Computed values

Crystal & Symmetry & Functional & Remark & Result \\
\hline
FH2MgRb & P4/mmm & HSE06 hybrid DFT & - & cell volume (5 atoms) 68.85 Å³ \\
AlAs2B3P2 & P3m1 & r2SCAN meta-GGA & - & cell volume (8 atoms) 117.1 Å³ \\
magnesium diiodide & P3m1 & rVV10 & - & conventional cell volume 312.0 Å³; number of formula units Z 3 \\
barium dichloride & Pnma & MACE-MPA-0 (machine-learned potential) & - & cell volume V (12 atoms) 371.1 Å³; volume per atom 30.93 Å³ \\
CdMgS3TeZn2 & Cm & GGA-PBEsol & - & unit cell volume 375.1 Å³; number of atoms in the cell 16 \\
Fe3Rh2Ga & P-3m1 & GGA-PBE & - & unit cell volume (Z = 1) 78.84 Å³ \\
calcium iron arsenide & P-3m1 & r2SCAN meta-GGA & not the ground state & cell volume V 96.30 Å³; number of formula units Z 1 \\
silicon(IV) selenide & I-42d & PBEsol+D3 & doubtful: it relaxed to a cell whose proportions differ from the given one's by over 8% & unit cell volume 296.1 Å³; number of formula units Z 4 \\